DFT results

Within HSE, the complex formed by a substitutional P impurity at the Si site and a substitutional P impurity at the Si site (P_Si–P_Si) in ZrSiO4 in I41/amd is found to have a defect magnetic moment μ in the q = +2 state of 0 μB, a defect magnetic moment μ in the q = 0 state of 0 μB and a defect magnetic moment μ in the q = -2 state of 0 μB.
Within HSE, the complex formed by a substitutional B impurity at the Si site and a substitutional N impurity at the C site (B_Si–N_C) in 4H-SiC is found to have a defect magnetic moment μ in the q = 0 state of 0 μB.
The complex formed by a substitutional Mg impurity at the Ga site and a substitutional Mg impurity at the Ga site (Mg_Ga–Mg_Ga) in monoclinic Ga2O3 was studied in HSE, where its defect magnetic moment μ in the q = +1 state equals 3 μB, its defect magnetic moment μ in the q = 0 state equals 2 μB, its defect magnetic moment μ in the q = -1 state equals 1 μB and its defect magnetic moment μ in the q = -2 state equals 0 μB.
Within HSE, the complex formed by a substitutional Ga dopant and a vacancy (Ga_Ge–V_Ge) in Ge is found to have a defect magnetic moment μ in the q = 0 state of 1 μB, a defect magnetic moment μ in the q = -2 state of 1 μB and a defect magnetic moment μ in the q = -3 state of 0 μB.
The complex formed by a missing O atom and a H interstitial defect (V_O–H_i) in HfO2 in Pca21 was studied in HSE, where its defect magnetic moment μ in the q = +3 state equals 0 μB, its defect magnetic moment μ in the q = -1 state equals 0 μB and its defect magnetic moment μ in the q = -3 state equals 0 μB.
Within HSE, Al on Si's site next to S on Si's site in diamond cubic Si in Fd-3m is found to have a defect magnetic moment μ in the q = +1 state of 0 μB and a defect magnetic moment μ in the q = 0 state of 1 μB.
The complex formed by a substitutional Te impurity at the As site and a H interstitial defect (Te_As–H_i) in CuAu-I ordered In0.5Ga0.5As (an ordered alloy) was studied in HSE, where its defect magnetic moment μ in the q = +2 state equals 0 μB.
Within HSE, the complex formed by a substitutional Hf impurity at the Al site and a substitutional N impurity at the O site (Hf_Al–N_O) in rhombohedral LaAlO3 (remark: Hf_Al–N_O(+4) has rearranged away from the named sites; Hf_Al–N_O(+4) may not be converged) is found to have a defect magnetic moment μ in the q = +4 state of 0 μB.
Within HSE, Cl on Se's site next to P on Se's site in 2H-WSe2 in P63/mmc is found to have a defect magnetic moment μ in the q = 0 state of 0 μB.
The complex formed by a substitutional Sc impurity at the Ga site and a substitutional Si impurity at the Ga site (Sc_Ga–Si_Ga) in GaN was studied in HSE, where its defect magnetic moment μ in the q = +1 state equals 0 μB.
The complex formed by a substitutional Cl impurity at the Se site and a H interstitial defect (Cl_Se–H_i) in ZnSe was studied in HSE, where its defect magnetic moment μ in the q = 0 state equals 0 μB.
Within HSE, a substitutional W impurity at the In site (W_In) in InGaZnO4 in P2/m (an ordered alloy) (remark: W_In(+3) may not be converged) is found to have a defect magnetic moment μ in the q = +3 state of 0 μB.
Ge on C's site next to interstitial C in C in Fd-3m was studied in HSE (remark: Ge_C–C_i(-2) may not be converged), where its defect magnetic moment μ in the q = -2 state equals 0 μB.
A missing B atom (V_B) in c-BN was studied in HSE (remark: another spin is within 0.1 eV), where its defect magnetic moment μ in the q = +1 state equals 0 μB.
Within HSE, the complex formed by a substitutional Cl impurity at the O site and a substitutional Ga impurity at the Zn site (Cl_O–Ga_Zn) in ZnO is found to have a defect magnetic moment μ in the q = +2 state of 0 μB.
The complex formed by a substitutional Cl impurity at the S site and a missing S atom (Cl_S–V_S) in 2H-WS2 was studied in HSE, where its defect magnetic moment μ in the q = +1 state equals 0 μB, its defect magnetic moment μ in the q = 0 state equals 1 μB and its defect magnetic moment μ in the q = -1 state equals 0 μB.